When triclinic C$_{10}$H$_{14}$O$_{4}$Pt [P$\bar{1}$, No. 2] (3 GPa) is calculated with DD-RSH-CAM, the theoretical E$_{gap}$ is 4.92 eV. When triclinic Ag$_{2}$Al$_{3}$ [P$\bar{1}$, No. 2] is calculated with r2SCAN, the Ag-4d N(E$_{F}$) per eV per Ag atom is 0.065 and the Al-3p N(E$_{F}$) per eV per Al atom is 0.25. When hexagonal TiC$_{8}$ [P6/mmm, No. 191] (double counting: fixed, bands: pbesol, kelvin: 600) is calculated with PBEsol+DMFT at 600 K with a fixed double counting, paramagnetic, the gap in the paramagnetic DMFT spectral function is 0.0 eV, the effective mass enhancement from dynamical mean-field theory is 2.99, the Sommerfeld parameter γ per f.u. in dynamical mean-field theory (DMFT) is 24.0 mJ/(mol K²), the largest long-lived local moment along one axis in paramagnetic DMFT is 1.04 μ_B and the maximum instantaneous local moment along a single axis (DMFT) is 1.78 μ_B. When tetragonal Ba$_{2}$TaSnO$_{6}$ [P4/mmm, No. 123] (+0.75% uniaxial deformation along [110]) is calculated with PBEsol, the wavenumber of the lowest-lying optical phonon at the Brillouin zone centre (negative if imaginary) is -50.21 cm-1. When cubic In$_{2}$Sn [Fm$\bar{3}$m, No. 225] is calculated with r2SCAN, the reflectance at 450 nm is 75 %, the reflectance at 550 nm is 61 %, the reflectance at 633 nm is 67 % and the reflectance at 650 nm is 69 %. When conduction electrons in rhombohedral Sc$_{2}$(CN$_{2}$)$_{3}$ [R$\bar{3}$c, No. 167] is calculated with HSE06 + spin-orbit coupling, the thermopower S with 1e+18 carriers/cm³ at 300 K is -751 μV/K, the thermopower S with 1e+19 carriers/cm³ at 300 K is -552 μV/K, the thermopower S with 1e+20 carriers/cm³ at 300 K is -355 μV/K and the thermopower S with 1e+21 carriers/cm³ at 300 K is -162 μV/K. We ran r²SCAN with HSE06 band edges on an As vacancy in trigonal SrAs$_{2}$O$_{6}$ [P$\bar{3}$1m, No. 162] and found that its zero-phonon transition energy for electron capture by the q = 0 defect is 3.00 eV and its lattice relaxation energy for electron capture by the 0 charge state is 2.56 eV. When orthorhombic BaCoO$_{2}$Br [Cmcm, No. 63] is calculated with r²SCAN+U shifted to the HSE06 gap, the refractive index along the a axis at 589 nm is 1.95, the refractive index at 589 nm for light polarized along b is 1.74 and the c-axis refractive index at 589 nm is 2.03.